Crystal  Space group  Method  Result
tetragonal Sr2NiNbO6  I4/m, tetragonal  r2SCAN+U  interband ε2 at 3 eV 1.5; interband ε2 at 5 eV 5.7
cubic ordered Hf0.5Ti0.5Fe  Fm-3m, cubic  r²SCAN  interband ε2 at 3 eV 29; interband ε2 at 5 eV 12
tetragonal Sr2PdPt3Ge4  P-4m2, tetragonal  r²SCAN  interband ε2 at 3 eV 5.9; interband ε2 at 5 eV 6.1
hexagonal SrCuAg  P-6m2, hexagonal  r²SCAN  interband ε2 at 0.5 eV 38; interband ε2 at 0.75 eV 19; interband ε2 at 1 eV 7.8; interband ε2 at 1.25 eV 12; interband ε2 at 1.5 eV 16; interband ε2 at 2 eV 12
Zr2Ni2Cu  Immm  r²SCAN  interband ε2 at 3 eV 15; interband ε2 at 5 eV 8.8
Sc4RuIn3  P4/mmm  r²SCAN  interband ε2 at 3 eV 13; interband ε2 at 5 eV 11
Zr5Bi3P  P63/mcm  r²SCAN  interband ε2 at 0.5 eV 57; interband ε2 at 0.75 eV 40; interband ε2 at 1 eV 35; interband ε2 at 1.25 eV 38; interband ε2 at 1.5 eV 31; interband ε2 at 2 eV 21
trigonal PdTi3S6  P-31c, trigonal  r²SCAN  interband ε2 at 3 eV 10; interband ε2 at 5 eV 8.0
Zn3InGa2  C2/m  r²SCAN  interband ε2 at 0.5 eV 174; interband ε2 at 0.75 eV 111; interband ε2 at 1 eV 75; interband ε2 at 1.25 eV 60; interband ε2 at 1.5 eV 47; interband ε2 at 2 eV 29
tetragonal Cu2FeO4  I4_1/amd, tetragonal  r2SCAN+U  interband ε2 at 0.5 eV 5.2; interband ε2 at 0.75 eV 1.5; interband ε2 at 1 eV 2.3; interband ε2 at 1.25 eV 2.4; interband ε2 at 1.5 eV 1.4; interband ε2 at 2 eV 2.2
monoclinic TaVWMo3  P2_1/m, monoclinic  r²SCAN  interband ε2 at 3 eV 20; interband ε2 at 5 eV 19
orthorhombic IrCu4Zn3  Immm, orthorhombic  r²SCAN  interband ε2 at 3 eV 9.2; interband ε2 at 5 eV 7.7
cubic TiVMoPt  F-43m, cubic  r²SCAN  interband ε2 at 0.5 eV 56; interband ε2 at 0.75 eV 50; interband ε2 at 1 eV 31; interband ε2 at 1.25 eV 30; interband ε2 at 1.5 eV 44; interband ε2 at 2 eV 39
Ba2Zn3AlSn4  P-4m2  r²SCAN  interband ε2 at 3 eV 17; interband ε2 at 5 eV 5.3
tetragonal La2MgRuC  P4/mmm, tetragonal  r²SCAN  interband ε2 at 0.5 eV 29; interband ε2 at 0.75 eV 39; interband ε2 at 1 eV 28; interband ε2 at 1.25 eV 25; interband ε2 at 1.5 eV 29; interband ε2 at 2 eV 15
tetragonal Ba2Pt4ZnAs3  P-4m2, tetragonal  r²SCAN  interband ε2 at 3 eV 11; interband ε2 at 5 eV 6.2